According to r²SCAN, La7In3O2 (Cmmm) has a volume of the unit cell of 651.6 Å³ and a number of atoms in the cell of 24.
According to r2SCAN+rVV10, ZrFe3 (P6_3/mmc) has a volume of the conventional unit cell (24 atoms) of 339.6 Å³.
According to MACE-MPA-0 (machine-learned potential), Ni5CoPd3Pt (Pmm2) has a volume of the unit cell (Z = 1) of 128.6 Å³ and a volume per atom of 12.86 Å³.
At the HISS level, ordered GaSb0.2As0.8 (I-4) shows a cell volume (20 atoms) of 470.4 Å³.
According to r²SCAN, Mg3Zr8N11 (R-3m) has a unit cell volume (hexagonal axes, 66 atoms) of 774.8 Å³.
According to GGA-PBE, ordered Sn0.875Ge0.125 (P-43m) has a unit cell volume of 280.8 Å³ and a number of atoms in the cell of 8.
According to N12, SrAg2Se2 (P-3m1) has a unit cell volume (5 atoms) of 120.9 Å³ and a volume per atom of 24.18 Å³.
At the GGA-PBE level, BaRu4B4 (P4_2/n) shows a unit cell volume (18 atoms) of 237.6 Å³ and a volume per atom of 13.20 Å³.